* CeTeCl (space group Pnma, No. 62): r²SCAN+rVV10 V_zz(Te) -7.63 ×10²¹ V/m², asymmetry parameter η of the Te EFG tensor 0.16, V_zz(Cl) 3.38 ×10²¹ V/m², asymmetry parameter η of the Cl EFG tensor 0.29, size of the Cl NMR quadrupolar coupling C_Q 6.67 MHz, highest Cl NQR frequency 3.38 MHz
* CuTlSe2 (space group P-4m2, No. 115): PBEsol bulk modulus B 56 GPa